Simulation summary

G0W0 and the Bethe-Salpeter equation, for the lowest exciton, which may be dark or indirect run on K2ZnSn2Se6 [P4/ncc], on the r2SCAN+rVV10 structure (remark: estimated for the indirect exciton, with the direct one at 2.82 eV) finished: calculated optical bandgap (Eg^opt) = 2.75 eV [experiment: K2ZnSn2Se6 (tetragonal): band gap 1.71 eV]
r2SCAN with independent particles and HSE06's gap, where absorption reaches 1 per μm run on paratellurite (TeO2), r2SCAN-optimized structure (remark: by direct transitions alone, 0.06 eV above the indirect gap) finished: calculated optical bandgap (Eg^opt) = 4.21 eV [experiment: optical gap 3.75 eV (α)]